Calculations on CuPtAgAl in F-43m with DFT-HSE06 yield a cell volume V (Z = 4) of 236.6 Å³.